First-principles data

When O8 Se3 Te1 (Pm, No. 6) ([010] axis strained uniaxially by -1%) is calculated with r²SCAN+D3(BJ), the longest Se–neighbour distance in the first coordination sphere is 1.818 Å and the average lateral strain is 0.173 %.

When Al2 Ga2 S5 Se1 (C2, No. 5) (-0.75% isotropic strain within the (001) plane) is calculated with HSE, the longest Se–neighbour distance in the first coordination sphere is 2.559 Å and the relative change in the (001) interplanar spacing is 0.463 %.